Simulation summary

Task: estimate the r²SCAN+U+rVV10 result for PdMn2O6 (space group P-31m, trigonal) (at T = 600 K).
Answer: median group velocity of heat-carrying phonons along the direction of highest thermal conductivity 3.9 km/s and median lifetime of heat-carrying phonons along the direction of highest thermal conductivity 9.4 ps

Task: estimate the r²SCAN+rVV10 result for Na8UO6 (space group R-3) (at 600 K).
Answer: median group velocity of heat-carrying phonons along the direction of highest thermal conductivity 2.3 km/s and median lifetime of heat-carrying phonons along the direction of highest thermal conductivity 5.7 ps

Task: estimate the r²SCAN+rVV10 result for InMnYSe3 (space group P2_1/m, monoclinic) (at T = 300 K).
Answer: median velocity of phonons carrying heat along the worst-conducting direction 1.0 km/s and median phonon lifetime (heat-carrying modes, minimum-κ direction) 16 ps

Task: estimate the r²SCAN+rVV10 result for CuLaSe2 (space group P2_1/c, monoclinic) (at T = 300 K).
Answer: median group velocity of heat-carrying phonons along the direction of highest thermal conductivity 1.6 km/s and median lifetime of heat-carrying phonons along the direction of highest thermal conductivity 2.3 ps

Task: estimate the r²SCAN result for LaOBr (space group P4/nmm, tetragonal) (at T = 600 K).
Answer: median group velocity of heat-carrying phonons along the direction of highest thermal conductivity 2.0 km/s and median lifetime of heat-carrying phonons along the direction of highest thermal conductivity 3.6 ps

Task: estimate the r²SCAN+rVV10 result for β-MgCl2 (space group P-3m1) (at 600 K).
Answer: median velocity of phonons carrying heat along the worst-conducting direction 1.8 km/s and median phonon lifetime (heat-carrying modes, minimum-κ direction) 7.9 ps

Q: What does r²SCAN give for TiMgO3 (space group P-1, triclinic) (at T = 600 K)?
A: The median group velocity of heat-carrying phonons along the direction of highest thermal conductivity is 3.4 km/s and the median lifetime of heat-carrying phonons along the direction of highest thermal conductivity is 4.5 ps.

Q: What does r²SCAN+rVV10 give for GaSe2 (space group P-1) (at 600 K)?
A: The median group velocity of heat-carrying phonons along the direction of highest thermal conductivity is 1.5 km/s and the median lifetime of heat-carrying phonons along the direction of highest thermal conductivity is 4.3 ps.

Task: estimate the r²SCAN result for TaLi3O4 (space group C2/m, monoclinic) (at T = 300 K).
Answer: median velocity of phonons carrying heat along the worst-conducting direction 2.3 km/s and median phonon lifetime (heat-carrying modes, minimum-κ direction) 3.9 ps

Q: What does r²SCAN+rVV10 give for 1T-Gd2CCl2 (space group P-3m1) (at 600 K)?
A: The median group velocity of heat-carrying phonons along the direction of highest thermal conductivity is 2.0 km/s and the median lifetime of heat-carrying phonons along the direction of highest thermal conductivity is 5.5 ps.

Q: What does r²SCAN+U give for ScFeSr3O6 (space group R-3c, rhombohedral) (at T = 600 K)?
A: The median velocity of phonons carrying heat along the worst-conducting direction is 2.6 km/s and the median phonon lifetime (heat-carrying modes, minimum-κ direction) is 3.9 ps.

Task: estimate the r²SCAN+rVV10 result for SrHfTe3 (space group C2/m) (at 300 K).
Answer: median group velocity of heat-carrying phonons along the direction of highest thermal conductivity 1.2 km/s and median lifetime of heat-carrying phonons along the direction of highest thermal conductivity 15 ps